{"formula": "marcasite-type OsTe2", "xc": "HSE06 + SOC", "relaxation-time-normalized electrical conductivity of the undoped crystal parallel to the a axis at 600 K [×10¹⁸ per Ω m s]": 0.00020, "relaxation-time-normalized electrical conductivity of the undoped crystal parallel to the a axis at 900 K [×10¹⁸ per Ω m s]": 0.012, "ratio of b-axis electrical conductivity to relaxation time at 600 K without doping [×10¹⁸ per Ω m s]": 0.00012, "ratio of b-axis electrical conductivity to relaxation time at 900 K without doping [×10¹⁸ per Ω m s]": 0.0071, "relaxation-time-normalized electrical conductivity of the undoped crystal parallel to the c axis at 600 K [×10¹⁸ per Ω m s]": 0.00018, "relaxation-time-normalized electrical conductivity of the undoped crystal parallel to the c axis at 900 K [×10¹⁸ per Ω m s]": 0.011}
{"formula": "CeRh3", "sg": "Pm-3m", "xc": "r2SCAN", "highest phonon energy ħω_max [meV]": 25}
{"formula": "RbBePaSe4", "sg": "P21/m", "xc": "r2SCAN+rVV10", "calculated minimum vertical gap between the valence and conduction bands [eV]": 0.78, "calculated band gap including spin-orbit coupling [eV]": 0.58}
{"formula": "calcium magnesium vanadium fluoride CaMg2VF8", "sg": "Cmmm", "case": "T/K = 300", "xc": "r2SCAN+U", "50% quantile of the κL-weighted phonon frequency distribution [1/cm]": 107, "90% quantile of the κL-weighted phonon frequency distribution [1/cm]": 267}